Computed values

Ca6RuSb2 [P-62m]
functional: r2SCAN+rVV10
NN Ca–Ru separation: 2.96 Å
NN Ca–Sb separation: 3.19 Å

CsGe2I7Rb2 [C2/m]
functional: r2SCAN+rVV10
NN Ge–I separation: 2.81 Å
NN Rb–I separation: 3.61 Å
NN Cs–I separation: 4.13 Å

BiIn [Immm]
functional: r2SCAN+rVV10
NN In–Bi separation: 3.11 Å

La2Co2Ga2N [C2/m]
functional: r2SCAN
NN Co–N separation: 1.82 Å
NN Co–Ga separation: 2.38 Å
NN La–N separation: 2.66 Å

Ca2Cl8GePb [P2/m]
functional: r2SCAN+rVV10
NN Ge–Cl separation: 2.67 Å
NN Ca–Cl separation: 2.73 Å
NN Pb–Cl separation: 2.86 Å

Sr6SbSe4 [Cmcm]
functional: r2SCAN+rVV10
NN Sr–Se separation: 3.04 Å
NN Sr–Sb separation: 3.31 Å

AlTe3Y4 [Cmmm]
functional: r2SCAN+rVV10
NN Y–Al separation: 2.91 Å
NN Y–Te separation: 3.07 Å

As3Ca2InPd4 [P-4m2]
functional: r2SCAN
NN Pd–As separation: 2.43 Å
NN Pd–In separation: 2.67 Å
NN Ca–As separation: 3.19 Å

La6AuTe5 [C2/m]
functional: r2SCAN+rVV10
NN La–Au separation: 3.07 Å
NN La–Te separation: 3.22 Å

Li15Ta16O48 [R3]
functional: r2SCAN
NN Ta–O separation: 1.89 Å
NN Li–O separation: 2.01 Å

Mo2AlSi3 [P1]
functional: r2SCAN
NN Mo–Si separation: 2.49 Å
distance between nearest silicon atoms: 2.53 Å
NN Al–Si separation: 2.54 Å

Ag2Ba8InPt [P2/m]
functional: r2SCAN
NN Ba–Pt separation: 3.12 Å
NN Ba–Ag separation: 3.38 Å
NN Ba–In separation: 3.45 Å

BaFeO5Sr2 [Immm]
functional: r2SCAN+U
NN Fe–O separation: 1.92 Å
NN Sr–O separation: 2.47 Å
NN Ba–O separation: 2.89 Å

Ca2Ni3Pt [R-3m]
functional: r2SCAN
distance between nearest nickel atoms: 2.54 Å
NN Ni–Pt separation: 2.60 Å
NN Ca–Pt separation: 2.98 Å

CrAs4 [C2/c]
functional: r2SCAN
distance between nearest arsenic atoms: 2.40 Å
NN Cr–As separation: 2.48 Å

ordered Ga0.25Al0.75N [Cm]
functional: r2SCAN
NN Al–N separation: 1.88 Å
NN Ga–N separation: 1.93 Å

C2H8CaN8O6 [C2/c]
functional: r2SCAN+rVV10
NN O–H separation: 0.97 Å
NN O–N separation: 1.30 Å
distance between nearest nitrogen atoms: 1.31 Å
NN C–N separation: 1.34 Å
NN Ca–O separation: 2.35 Å

Br3C2Ce2I2Sm2 [C2/m]
functional: r2SCAN+rVV10
distance between nearest carbon atoms: 1.39 Å
NN Sm–C separation: 2.24 Å
NN Ce–C separation: 2.67 Å
NN Sm–Br separation: 2.91 Å
NN Ce–Br separation: 3.10 Å
NN Sm–I separation: 3.14 Å

Ga2NiSr2 [C2/m]
functional: r2SCAN
NN Ni–Ga separation: 2.43 Å
NN Sr–Ga separation: 3.19 Å

AlMnS5Sr2 [P1]
functional: r2SCAN
NN Al–S separation: 2.19 Å
NN Mn–S separation: 2.33 Å
NN Sr–S separation: 2.93 Å

K3Te2Tl [Ibam]
functional: r2SCAN+rVV10
NN K–Te separation: 3.42 Å
NN Tl–Te separation: 3.43 Å

Hf2TiNiPd3As4 [Pm]
functional: r2SCAN
NN Ni–As separation: 2.38 Å
NN Pd–As separation: 2.45 Å
NN Ti–As separation: 2.52 Å
NN Hf–As separation: 2.69 Å

Al2Sr3 [Cmmm]
functional: r2SCAN
distance between nearest aluminum atoms: 2.66 Å
NN Sr–Al separation: 3.42 Å

Cu3O4P [P-43m]
functional: r2SCAN
NN P–O separation: 1.55 Å
NN Cu–O separation: 2.10 Å

Ag2CdSSe3Sn [Cm]
functional: r2SCAN+rVV10
NN Sn–S separation: 2.43 Å
NN Ag–S separation: 2.49 Å
NN Sn–Se separation: 2.55 Å
NN Cd–S separation: 2.56 Å

Bi2Pd9Sc [P4/mmm]
functional: r2SCAN
distance between nearest palladium atoms: 2.80 Å
NN Sc–Pd separation: 2.80 Å
NN Pd–Bi separation: 2.87 Å

Ce2NiPuS5 [Cmc21]
functional: r2SCAN
NN Ni–S separation: 2.22 Å
NN Pu–S separation: 2.71 Å
NN Ce–S separation: 2.86 Å

F12NaNi3Rb4 [Im-3m]
functional: r2SCAN+U
NN Ni–F separation: 1.88 Å
NN Na–F separation: 2.23 Å
NN Rb–F separation: 2.91 Å

Sc3Zr3NiTe2 [P-62m]
functional: r2SCAN
NN Zr–Ni separation: 2.61 Å
NN Sc–Te separation: 3.02 Å

NASICON-type O12P3RbZr2
functional: r2SCAN
NN P–O separation: 1.53 Å
NN Zr–O separation: 2.08 Å
NN Rb–O separation: 2.95 Å

In2RhS4 [Imma]
functional: r2SCAN
NN Rh–S separation: 2.40 Å
NN In–S separation: 2.54 Å

Fe2Ni5Pd5 [C2/m]
functional: r2SCAN
NN Fe–Ni separation: 2.53 Å
NN Ni–Pd separation: 2.55 Å
NN Fe–Pd separation: 2.57 Å